| compound | theory | remark | result |
|---|---|---|---|
| Ca0.5Ba0.5SnO3/AgNbO3 heterojunction grown on Ca0.5Ba0.5SnO3(001) | a dielectric-dependent hybrid+SOC | - | valence-band edge of Ca0.5Ba0.5SnO3 above that of AgNbO3 -1.266 eV; calculated band gap Eg of Ca0.5Ba0.5SnO3 4.005 eV; calculated band gap Eg of AgNbO3 2.204 eV |
| ZnTe/AlSb0.875P0.125 heterojunction grown on AlSb(110) | HSE06+SOC | - | valence-band edge of ZnTe above that of AlSb0.875P0.125 -0.368 eV; calculated band gap Eg of ZnTe 1.843 eV; calculated band gap Eg of AlSb0.875P0.125 1.416 eV |
| MgS0.8125Se0.1875/Ge on Ge(110) | HSE06+SOC | - | valence-band edge of MgS0.8125Se0.1875 above that of Ge -2.956 eV; calculated band gap Eg of MgS0.8125Se0.1875 4.116 eV; calculated band gap Eg of Ge 0.716 eV |
| Ba0.5Sr0.5Hf0.25Ti0.75O3/NaNbO3 heterojunction grown on NaNbO3(001) | a dielectric-dependent hybrid+SOC | - | valence-band edge of Ba0.5Sr0.5Hf0.25Ti0.75O3 above that of NaNbO3 0.193 eV; calculated band gap Eg of Ba0.5Sr0.5Hf0.25Ti0.75O3 3.631 eV; calculated band gap Eg of NaNbO3 3.531 eV |
| LaGa0.5Al0.5O3/SrTi0.75Zr0.25O3 heterojunction grown on LaGa0.5Al0.5O3(001) | a dielectric-dependent hybrid+SOC | - | valence-band edge of LaGa0.5Al0.5O3 above that of SrTi0.75Zr0.25O3 0.028 eV; calculated band gap Eg of LaGa0.5Al0.5O3 6.206 eV; calculated band gap Eg of SrTi0.75Zr0.25O3 3.881 eV |
| Al0.8125Ga0.1875As0.3125P0.6875/Zn0.875Mg0.125Se on GaAs0.6875P0.3125(110) | HSE06+SOC | - | valence-band edge of Al0.8125Ga0.1875As0.3125P0.6875 above that of Zn0.875Mg0.125Se 0.381 eV; calculated band gap Eg of Al0.8125Ga0.1875As0.3125P0.6875 2.05 eV; calculated band gap Eg of Zn0.875Mg0.125Se 2.43 eV |
| PbGe0.75Ti0.25O3/NaSbO3 heterojunction grown on LSAT(001) | a dielectric-dependent hybrid+SOC | - | valence-band edge of PbGe0.75Ti0.25O3 above that of NaSbO3 1.81 eV; calculated band gap Eg of PbGe0.75Ti0.25O3 2.77 eV; calculated band gap Eg of NaSbO3 3.63 eV |
| Pb0.5Sr0.5TiO3/CaTi0.5Zr0.5O3 heterojunction grown on K0.5Na0.5TaO3(001) | a dielectric-dependent hybrid+SOC | - | valence-band edge of Pb0.5Sr0.5TiO3 above that of CaTi0.5Zr0.5O3 1.265 eV; calculated band gap Eg of Pb0.5Sr0.5TiO3 2.579 eV; calculated band gap Eg of CaTi0.5Zr0.5O3 4.818 eV |
| Ga0.125Al0.875N/GaN heterojunction grown on GaN(0001) | HSE06+SOC | this method failed a lab check: barrier for holes | valence-band edge of Ga0.125Al0.875N above that of GaN -0.474 eV |
| Zn0.0625Cd0.0625Mg0.875S/Ge heterojunction grown on Ge(110) | HSE06+SOC | - | valence-band edge of Zn0.0625Cd0.0625Mg0.875S above that of Ge -3.041 eV; calculated band gap Eg of Zn0.0625Cd0.0625Mg0.875S 4.153 eV; calculated band gap Eg of Ge 0.716 eV |